First-principles data

compound  space group  functional  cell volume V (128 atoms) [Å³]  volume per atom [Å³]
Al11Cu5Li16  F-43m  r2SCAN meta-GGA  1837  14.35